Calculations on tetragonal K$_{2}$PbP$_{4}$O$_{12}$ [I$\bar{4}$, no. 82] with r2SCAN (remark: signs depend on the cell's orientation) yield an ions' part of the Pockels coefficient (r13) of 3.31 pm/V, an ions' part of the Pockels coefficient (r63) of 2.68 pm/V, an ions' part of the Pockels coefficient (r41) of 1.45 pm/V and an ions' part of the Pockels coefficient (r51) of 1.32 pm/V. With PBEsol, we obtain for tetragonal HfMn$_{2}$Si$_{2}$ [I4/mmm, no. 139] a plasma energy (carriers by spin, majority) of 3.4 eV, a states at Fermi level (carriers by spin, majority) of 0.22 per eV per atom, an electron phonon coupling lambda (carriers by spin, majority) of 0.22, a transport electron phonon coupling (carriers by spin, majority) of 0.24, a plasma energy (carriers by spin, minority) of 2.2 eV and a states at Fermi level (carriers by spin, minority) of 0.16 per eV per atom. With r2SCAN+rVV10 with HSE06 band edges, we obtain for the 2D heterostructure GaGeTe/In2Se3-oct (remark: unreliable, as it has next to no gap; this method failed a lab check: barrier for holes) a hole barrier from the lower sheet into the upper of -1.01 eV. With r2SCAN, we obtain for trigonal YAcWO$_{6}$ [P312, no. 149] a mean electron mass of 2.90 electron masses.